Computed values

r²SCAN run on ZrNF (P21/c), temperature: 600, carriers: holes, doping: 19 finished: AMSET hole mobility along the second-best axis at 600 K = 9 cm²/(V s), Fröhlich scattering fraction for holes in the impurity-free crystal at 600 K = 94 %, intrinsic hole–polar-phonon scattering rate at 600 K = 260.0 per ps, μp from AMSET at 600 K and 10¹⁹ holes/cm³ = 5 cm²/(V s), electrical conductivity σ computed with AMSET for 10¹⁹ cm⁻³ hole doping at 600 K = 8 S/cm, doping-optimised p-type AMSET power factor along the most favourable axis at 600 K = 22.2 μW/(cm K²)